Computed values

Calculations on Cu1 Ge1 La1 (I4_1md, No. 109) with r2SCAN yield a resistivity times mean free path along worst axis of 34.9 ×10⁻¹⁶ Ω m².
With r2SCAN, we obtain for Ba1 Rh1 Sn4 (Cmcm, No. 63) a resistivity times mean free path along worst axis of 23.8 ×10⁻¹⁶ Ω m².
Calculations on Y2RuIrGa (Imm2) with r2SCAN yield a resistivity times mean free path along worst axis of 27.5 ×10⁻¹⁶ Ω m².
Calculations on Cu2 Ga4 Ni1 Y1 (R-3m, No. 166) with r2SCAN yield a resistivity times mean free path along worst axis of 21.5 ×10⁻¹⁶ Ω m².
Calculations on Am2 Fr1 Li1 O4 (Cmcm, No. 63) with r2SCAN yield a resistivity times mean free path along worst axis of 603 ×10⁻¹⁶ Ω m² and a spin polarisation of current of 100 %.
With r²SCAN+rVV10, we obtain for Bi2 Si2 Y5 (Cmce, No. 64) a resistivity times mean free path along worst axis of 71.7 ×10⁻¹⁶ Ω m².
With r2SCAN, we obtain for Na3Au2Sn4 (C2/m) a resistivity times mean free path along worst axis of 80.8 ×10⁻¹⁶ Ω m².
With r2SCAN, we obtain for In1 Si1 Sr1 (C2/m, No. 12) a resistivity times mean free path along worst axis of 36.7 ×10⁻¹⁶ Ω m².